## orthorhombic Li2CrO3 (Fddd, orthorhombic)
a learned potential, Reuss's bound at 300 K, on a structure that the potential relaxed and DFT didn't results
Reuss bulk modulus at 300 K by a learned potential: 116.7 GPa

## CaNd3O (Pm-3m)
PET-OMat, Reuss's bound at 300 K, on a structure that the potential relaxed and DFT didn't results
Reuss bulk modulus at 300 K by a learned potential: 46.1 GPa

## cubic Ir3In3Pb4 (Im-3m, cubic)
a learned potential, Reuss's bound at 300 K, on a structure that the potential relaxed and DFT didn't results
Reuss bulk modulus at 300 K by a learned potential: 105.8 GPa

## tetragonal Pd2Cu3Cd4In (P4/mmm, tetragonal)
a learned potential, Reuss's bound at 300 K, on a structure that the potential relaxed and DFT didn't results
Reuss bulk modulus at 300 K by a learned potential: 97.4 GPa

## Ca4MgRh6Sb6 (Im-3m)
a learned potential, Reuss's bound at 300 K, on a structure that the potential relaxed and DFT didn't results
Reuss bulk modulus at 300 K by a learned potential: 88.3 GPa

## Na6PdI8 (Fm-3m)
a learned potential, Reuss's bound at 300 K, on a structure that the potential relaxed and DFT didn't results
Reuss bulk modulus at 300 K by a learned potential: 14.4 GPa

## SrBrCl (P-62m)
PET-OMAD, Reuss's bound at 300 K (on a structure that the potential relaxed and DFT didn't) results
Reuss bulk modulus at 300 K by a learned potential: 34 GPa

## tetragonal Sm2AlGe2 (P4/mbm, tetragonal)
a learned potential, Reuss's bound at 300 K, on a structure that the potential relaxed and DFT didn't results
Reuss bulk modulus at 300 K by a learned potential: 71 GPa

## cubic Ir4Zn3Ge (Im-3m, cubic)
a learned potential, Reuss's bound at 300 K, on a structure that the potential relaxed and DFT didn't results
Reuss bulk modulus at 300 K by a learned potential: 226.5 GPa